Simulation summary

We ran r2SCAN+rVV10 on a neutral Bi vacancy in rhombohedral Bi [R-3m] (Bi-rich) and found that its E_f is 1.54 eV. Experimentally, Bi (rhombohedral, R-3m) has a vacancy formation energy of 0.35 eV.
We ran mBEEF on the neutral Rh_Ir defect in NbIr2Rh [P4/mmm] (32-atom simulation cell, with respect to the elemental phases) (remark: doubtful: it includes the strain energy of another functional's geometry) and found that its E_f is 0.09 eV.
When the neutral Vac_Mn defect in Mn24Al5 [I-43m] (Mn-rich limit) is calculated with r2SCAN, the E_f is 0.13 eV.
When the neutral Pt_Al defect (site 4 of 4) in TiWPt2Al4 [Pmm2] (32-atom simulation cell, with respect to the elemental phases) is calculated with LDA (remark: doubtful: it includes the strain energy of another functional's geometry), the E_f is 0.49 eV.